Simulation summary

The 151Eu Mössbauer parameters of Eu5Pd2 in C2/c was studied in DFT-r2SCAN, where its ⟨δ⟩ relative to EuF3 equals -4.9 mm/s.